At the r²SCAN level, Sc₃PS₂ (space group P3̄m1) shows a g(E_F) of 0.44 per eV per atom.